According to LDA, ordered Zr0.5Ti0.5O2 [I-4m2, tetragonal] has a cell volume V of 150.1 Å³, a number of atoms in the cell of 12 and a volume per atom of 12.51 Å³.